Calculated properties

Compound; Symmetry; System; Functional; Remark; Result
SrCaCo; C2/m; -; r2SCAN+rVV10; -; elastic constant C46 -3.5 GPa
Th₃P₄(110) contacted by fcc Co(110); -; -; r2SCAN+rVV10 with HSE06 band edges; this method failed a lab check: a barrier's change between two metals on one substrate; "Schottky barrier Φn -0.18 eV; Schottky barrier Φp 0.73 eV"
SrCu(CO₃)₂; P1̄; -; r2SCAN meta-GGA; -; "Pugh's ratio B/G 2.35; longitudinal sound velocity vL 5.04 km/s; transverse wave speed cT 2.63 km/s; mean sound speed 2.94 km/s; Debye temp. 384 K; κ_min 1.1 W/m-K"
PrCuPb; P6₃/mmc; -; r2SCAN meta-GGA; -; "plasma frequency ωp 2.58 eV; root-mean-square Fermi velocity 5.15 ×10⁵ m/s; product of electrical resistivity ρ and carrier mean free path λ 41.5 ×10⁻¹⁶ Ω m²; minimum plasma energy ħω_p 1.79 eV; maximum plasma frequency 2.89 eV; resistivity–mean free path product along the best axis 35.2 ×10⁻¹⁶ Ω m²"
Mg₃Ta₂N₄; R3̄m; -; r2SCAN meta-GGA; -; "density ρ 7.85 g/cm³; decomposition energy (negative if stable) 85 meV per atom; cohesive energy per atom 5.59 eV atom⁻¹; DOS at the Fermi level 0.40 per eV per atom"
CuIrI6; C2/m; -; rev-vdW-DF2; -; DOS within ~0.2 eV of EF 0.791 states/eV per atom
YSc₃O₆; Ia3̄; native scandium interstitial (Scᵢ); HSE06 hybrid DFT; -; "0–0 transition energy for hole capture starting from charge state +2 4.26 eV; Franck-Condon shift dFC for capture of a hole by a center of charge +2 0.69 eV; mean energy of the phonons coupled to hole capture by a centre of charge +2 71 meV; lower-bound Huang-Rhys factor for capture of a hole by the defect with charge +2 9.8; classical activation barrier to radiationless hole capture at a centre of charge +2 4.58 eV; peak photon energy emitted if hole capture by the +2 charge state is radiative 3.57 eV"
YSn₃; Pm3̄m; using the USn₃ cell parameters; DFT (PBEsol); -; "DOS within ~0.2 eV of EF 0.530 states/eV per atom; average band velocity magnitude at EF 7.462 10⁵ m/s; Hill shear modulus 28.26 GPa; Hill-averaged Young's modulus 76.54 GPa; c11 106.5 GPa; c12 77.89 GPa"
ordered ZrSb₀.₅P₀.₅; P6₃/mmc; -; r2SCAN meta-GGA; -; "ωp (E ∥ a) 2.6 eV; ωp (E ∥ c) 2.3 eV"
Ba2PuAmO6; Fm-3m; -; r2SCAN meta-GGA; -; "energy above the ground-state hull 42 meV per atom; cohesive energy per atom 5.83 eV atom⁻¹; density ρ 8.40 g/cm³; heat of formation with spin-orbit effects included -3.227 eV atom⁻¹"
ordered Ba₀.₅Ca₀.₅Se; R3̄m; -; r2SCAN meta-GGA; -; "average high-frequency dielectric constant 5.007; polarization-averaged long-wavelength refractive index 2.238; double refraction (ne − no) 0.018"
MgCu₆Ga₆; Immm; -; r2SCAN meta-GGA; -; "width of the energy range where the principal components of Re ε differ in sign 0.00 eV; ⟨ε2^inter⟩ (800–2500 nm) 67"
VReFe₄; F4̄3m; ε_biax = +2% in the (001) plane; vdW-DF2; doubtful; "strain-induced change in total energy 7.411 meV per atom; mean biaxial stress (tension positive) 4.682 GPa"
ZnIn2Te4; I-4; -; HSEsol; -; mean atomic volume 32.8 Å³/atom
C₆H₄N₃Cl; P1̄; -; r2SCAN+rVV10; -; "EFG tensor eigenvalue Vzz for Cl 37.4 ×10²¹ V/m²; EFG asymmetry parameter η at the Cl site 0.05; Cl quadrupolar coupling constant CQ (absolute value) 74.0 MHz; highest-frequency Cl NQR line 37.0 MHz"
VFe; Pm-3m; -; r2SCAN meta-GGA; -; heat of formation -0.06 eV atom⁻¹
VRhGa; I4mm; -; r2SCAN meta-GGA; -; mean atomic volume 13.6 Å³/atom
SrLaO₂At; P2₁/m; -; r2SCAN+rVV10; -; "energy above the ground-state hull 0.0 meV per atom; density ρ 5.89 g/cm³; heat of formation with spin-orbit effects included -2.969 eV atom⁻¹"
KAgCl2; P21/c; -; r2SCAN+rVV10 shifted to the HSE06 gap; -; "energy at which direct absorption first reaches 1 per micrometre 3.83 eV; calculated energy difference ΔE (absorption onset minus band gap) 0.18 eV; energy at which direct absorption first reaches 10 per micrometre 5.04 eV; direct optical absorption coefficient α at λ = 589 nm 0.00 per μm; maximum theoretical PV efficiency for a 0.5-micrometer-thick absorber (direct absorption only) 0.2 %"
tin dibromide; P3̄m1; -; Hartree-Fock; doubtful: it includes the strain energy of another functional's geometry; relative energy E_rel (reference: Pnma structure) 45.95 meV per atom
2H-copper indium oxide; -; native indium interstitial (Inᵢ); r2SCAN with HSE06 band edges; further charges may be stable; "E_ZPL (electron capture, initial charge +2) 1.22 eV; Franck–Condon shift for electron capture at charge +2 0.24 eV; average phonon energy ⟨ħω⟩ for electron trapping at a defect of charge +2 47 meV; lower bound on the Huang–Rhys factor S for electron capture in charge state +2 5.1; classical electron capture barrier for charge state +2 1.00 eV; peak emission energy Eem for electron capture at charge +2 (if radiative) 0.98 eV"
Ni₂In₃; P3̄m1; -; PBEsol+DMFT; -; "maximum dynamically screened moment of a d shell in the paramagnetic state 0.037 Bohr magnetons; largest unscreened (instantaneous) d-shell local moment 0.952 Bohr magnetons; effective mass enhancement 1.216"
Cs2SrF4; I4/mmm; +1% biaxial strain in the (001) plane; r2SCAN meta-GGA; -; "lowest zone-center optical phonon frequency (negative if imaginary) 22.98 cm-1; average high-frequency dielectric constant 2.144; polarization-averaged long-wavelength refractive index 1.464; double refraction (ne − no) 0.016"
TaCo₂Ni; I4̄m2; +1.5% shear, axes [100] and [001]; DFT (PBEsol); -; "DOS within ~0.2 eV of EF 0.819 states/eV per atom; average band velocity magnitude at EF 2.307 10⁵ m/s; spin polarisation near the Fermi level -45.89 %; largest single-site spin moment (m_max) 0.899 Bohr magnetons; strain-induced change in total energy 1.235 meV per atom; shear stress component 2.228 GPa"